First-principles data

At the r²SCAN level, CrMn<sub>2</sub>Ru in Fm-3m shows an energy above hull of 0.0 meV/atom, a cohesive energy of 4.21 eV/atom, a states at Fermi level of 0.36 per eV per atom, an unenhanced Sommerfeld coefficient of 3.40 mJ/(mol K²) and a density of 7.94 g/cm³.

At the r²SCAN level, OZn<sub>3</sub>Zr<sub>3</sub> in Fd-3m shows an energy above hull of 14 meV/atom, a cohesive energy of 4.55 eV/atom, a states at Fermi level of 0.60 per eV per atom, an unenhanced Sommerfeld coefficient of 9.80 mJ/(mol K²) and a density of 7.32 g/cm³.

At the r²SCAN level, Ca<sub>2</sub>Mg<sub>12</sub>Pd<sub>7</sub> in P-6 shows an energy above hull of 34 meV/atom, a cohesive energy of 3.06 eV/atom, a states at Fermi level of 0.34 per eV per atom, an unenhanced Sommerfeld coefficient of 17.0 mJ/(mol K²) and a density of 4.46 g/cm³.

At the r²SCAN level, Ga<sub>3</sub>GePd<sub>4</sub>Sr<sub>2</sub> in P-4m2 shows an energy above hull of 44 meV/atom, a cohesive energy of 3.97 eV/atom, a states at Fermi level of 0.45 per eV per atom, an unenhanced Sommerfeld coefficient of 10.7 mJ/(mol K²) and a density of 7.37 g/cm³.

According to r²SCAN, Cu<sub>9</sub>La<sub>2</sub>Mg<sub>3</sub> in C222 has an energy above hull of 38 meV/atom, a cohesive energy of 3.56 eV/atom, a states at Fermi level of 0.42 per eV per atom, an unenhanced Sommerfeld coefficient of 14.0 mJ/(mol K²) and a density of 6.59 g/cm³.

At the r²SCAN level, LaIrPt in Imma shows an energy above hull of 35 meV/atom, a cohesive energy of 6.52 eV/atom, a states at Fermi level of 0.21 per eV per atom, an unenhanced Sommerfeld coefficient of 1.53 mJ/(mol K²), a density of 12.85 g/cm³ and a formation energy with spin-orbit coupling of -0.916 eV/atom.

At the r²SCAN level, Zr8Ni21 in P-1 shows an energy above hull of 31 meV/atom, a cohesive energy of 5.35 eV/atom, a states at Fermi level of 0.67 per eV per atom, an unenhanced Sommerfeld coefficient of 46.1 mJ/(mol K²) and a density of 8.47 g/cm³. Experiment gives it a Sommerfeld coefficient of 72 mJ/(mol K²) (Ni21Zr8 type).

At the r²SCAN level, La<sub>2</sub>MgNi<sub>9</sub> in R3m shows an energy above hull of 4 meV/atom, a cohesive energy of 4.52 eV/atom, a states at Fermi level of 0.72 per eV per atom, an unenhanced Sommerfeld coefficient of 20.3 mJ/(mol K²) and a density of 8.04 g/cm³.

At the r²SCAN level, CrN<sub>2</sub>Ra in Cmce shows an energy above hull of 12 meV/atom, a cohesive energy of 4.51 eV/atom, a states at Fermi level of 0.17 per eV per atom, an unenhanced Sommerfeld coefficient of 1.56 mJ/(mol K²), a density of 7.40 g/cm³ and a formation energy with spin-orbit coupling of -0.878 eV/atom.

According to r2SCAN+U, Ba10MnRu4O20 in I4/mmm has an energy above hull of 14 meV/atom, a states at Fermi level of 0.32 per eV per atom, an unenhanced Sommerfeld coefficient of 25.9 mJ/(mol K²) and a density of 6.69 g/cm³.

According to r²SCAN, Ge<sub>2</sub>La<sub>2</sub>Zn in C2/m has an energy above hull of 31 meV/atom, a cohesive energy of 4.25 eV/atom, a states at Fermi level of 0.44 per eV per atom, an unenhanced Sommerfeld coefficient of 5.20 mJ/(mol K²) and a density of 6.52 g/cm³.

At the r²SCAN level, YAuAl4Ge2 in R-3m shows an energy above hull of 0.0 meV/atom, a cohesive energy of 4.22 eV/atom, a states at Fermi level of 0.18 per eV per atom, an unenhanced Sommerfeld coefficient of 3.44 mJ/(mol K²), a density of 5.66 g/cm³ and a formation energy with spin-orbit coupling of -0.530 eV/atom.

At the r²SCAN level, ZrCuAu in P-6m2 shows an energy above hull of 55 meV/atom, a cohesive energy of 4.73 eV/atom, a states at Fermi level of 0.59 per eV per atom, an unenhanced Sommerfeld coefficient of 4.17 mJ/(mol K²), a density of 11.51 g/cm³ and a formation energy with spin-orbit coupling of -0.420 eV/atom.

At the r²SCAN level, NbPt6Al in P4/mmm shows an energy above hull of 8 meV/atom, a cohesive energy of 6.24 eV/atom, a states at Fermi level of 0.21 per eV per atom, an unenhanced Sommerfeld coefficient of 4.00 mJ/(mol K²), a density of 17.59 g/cm³ and a formation energy with spin-orbit coupling of -0.704 eV/atom.

According to r2SCAN+rVV10, As<sub>5</sub>Sr<sub>8</sub>Te in I-4 has an energy above hull of 10 meV/atom, a cohesive energy of 3.83 eV/atom, a states at Fermi level of 0.56 per eV per atom, an unenhanced Sommerfeld coefficient of 18.3 mJ/(mol K²), a density of 4.67 g/cm³ and a formation energy with spin-orbit coupling of -1.450 eV/atom.

At the r²SCAN level, Ca7Y in Fm-3m shows an energy above hull of 53 meV/atom, a cohesive energy of 2.29 eV/atom, a states at Fermi level of 0.68 per eV per atom, an unenhanced Sommerfeld coefficient of 12.80 mJ/(mol K²) and a density of 1.85 g/cm³.

According to r²SCAN, Mg8NiPt2 in Immm has an energy above hull of 64 meV/atom, a cohesive energy of 3.12 eV/atom, a states at Fermi level of 0.32 per eV per atom, an unenhanced Sommerfeld coefficient of 8.2 mJ/(mol K²), a density of 5.43 g/cm³ and a formation energy with spin-orbit coupling of -0.407 eV/atom.

According to r²SCAN, AlGa<sub>2</sub>Mg<sub>8</sub> in Immm has an energy above hull of 38 meV/atom, a cohesive energy of 2.14 eV/atom, a states at Fermi level of 0.36 per eV per atom, an unenhanced Sommerfeld coefficient of 9.3 mJ/(mol K²) and a density of 2.65 g/cm³.

At the r2SCAN+rVV10 level, AsCdPSn in R3m shows an energy above hull of 48 meV/atom, a cohesive energy of 2.97 eV/atom, a states at Fermi level of 0.04 per eV per atom, an unenhanced Sommerfeld coefficient of 0.40 mJ/(mol K²), a density of 5.23 g/cm³ and a formation energy with spin-orbit coupling of -0.123 eV/atom.

According to r²SCAN, Ca3Ag4Sn2 in C2/m has an energy above hull of 61 meV/atom, a cohesive energy of 3.10 eV/atom, a states at Fermi level of 0.54 per eV per atom, an unenhanced Sommerfeld coefficient of 11.43 mJ/(mol K²), a density of 5.98 g/cm³ and a formation energy with spin-orbit coupling of -0.412 eV/atom.

At the r²SCAN level, NbTa<sub>8</sub>W<sub>2</sub> in C2/m shows an energy above hull of 6 meV/atom, a cohesive energy of 7.86 eV/atom, a states at Fermi level of 1.00 per eV per atom, an unenhanced Sommerfeld coefficient of 25.9 mJ/(mol K²), a density of 16.37 g/cm³ and a formation energy with spin-orbit coupling of -0.041 eV/atom.

At the r²SCAN level, As<sub>3</sub>CaNi<sub>4</sub> in P4/mmm shows an energy above hull of 48 meV/atom, a cohesive energy of 4.18 eV/atom, a states at Fermi level of 0.70 per eV per atom, an unenhanced Sommerfeld coefficient of 13.28 mJ/(mol K²) and a density of 6.85 g/cm³.

According to r²SCAN, ordered Zr<sub>2</sub>Se<sub>2.5</sub>S<sub>0.5</sub> in C2/m has an energy above hull of 48 meV/atom, a cohesive energy of 5.43 eV/atom, a states at Fermi level of 0.24 per eV per atom, an unenhanced Sommerfeld coefficient of 2.85 mJ/(mol K²) and a density of 5.75 g/cm³.

At the r²SCAN level, Au<sub>2</sub>In<sub>8</sub>Rh<sub>3</sub> in Cmmm shows an energy above hull of 19 meV/atom, a cohesive energy of 3.65 eV/atom, a states at Fermi level of 0.37 per eV per atom, an unenhanced Sommerfeld coefficient of 11.3 mJ/(mol K²), a density of 10 g/cm³ and a formation energy with spin-orbit coupling of -0.400 eV/atom.

According to r²SCAN, BiHfTi<sub>2</sub> in P4/mmm has an energy above hull of 63 meV/atom, a cohesive energy of 4.63 eV/atom, a states at Fermi level of 0.95 per eV per atom, an unenhanced Sommerfeld coefficient of 9.00 mJ/(mol K²), a density of 10.02 g/cm³ and a formation energy with spin-orbit coupling of -0.090 eV/atom.

At the r²SCAN level, BaInRhZn in R3m shows an energy above hull of 88 meV/atom, a cohesive energy of 3.26 eV/atom, a states at Fermi level of 0.83 per eV per atom, an unenhanced Sommerfeld coefficient of 7.84 mJ/(mol K²) and a density of 6.66 g/cm³.

At the r²SCAN level, FePd<sub>5</sub>Zn<sub>4</sub> in P4/mmm shows an energy above hull of 14 meV/atom, a cohesive energy of 3.59 eV/atom, a states at Fermi level of 0.31 per eV per atom, an unenhanced Sommerfeld coefficient of 7.3 mJ/(mol K²) and a density of 10.12 g/cm³.

According to r²SCAN, GeRh<sub>2</sub>Zr<sub>2</sub> in C2/c has an energy above hull of 80 meV/atom, a cohesive energy of 6.10 eV/atom, a states at Fermi level of 0.58 per eV per atom, an unenhanced Sommerfeld coefficient of 6.90 mJ/(mol K²) and a density of 8.82 g/cm³.

According to r²SCAN, S<sub>2</sub>Zr<sub>5</sub> in C2/c has an energy above hull of 58 meV/atom, a cohesive energy of 5.92 eV/atom, a states at Fermi level of 0.56 per eV per atom, an unenhanced Sommerfeld coefficient of 9.31 mJ/(mol K²) and a density of 6.28 g/cm³.

At the r²SCAN level, CaRh<sub>2</sub>Zn<sub>3</sub> in P6/mmm shows an energy above hull of 41 meV/atom, a cohesive energy of 3.39 eV/atom, a states at Fermi level of 0.34 per eV per atom, an unenhanced Sommerfeld coefficient of 4.74 mJ/(mol K²) and a density of 7.26 g/cm³.

At the r²SCAN level, Nb<sub>2</sub>O<sub>6</sub>Yb in C2/m shows an energy above hull of 37 meV/atom, a cohesive energy of 6.66 eV/atom, a states at Fermi level of 0.46 per eV per atom, an unenhanced Sommerfeld coefficient of 9.81 mJ/(mol K²), a density of 6.16 g/cm³ and a formation energy with spin-orbit coupling of -3.112 eV/atom.

At the r²SCAN level, Ge<sub>4</sub>IrLa<sub>2</sub>Pd<sub>3</sub> in P-4m2 shows an energy above hull of 28 meV/atom, a cohesive energy of 5.14 eV/atom, a states at Fermi level of 0.53 per eV per atom, an unenhanced Sommerfeld coefficient of 12.6 mJ/(mol K²), a density of 9.32 g/cm³ and a formation energy with spin-orbit coupling of -0.858 eV/atom.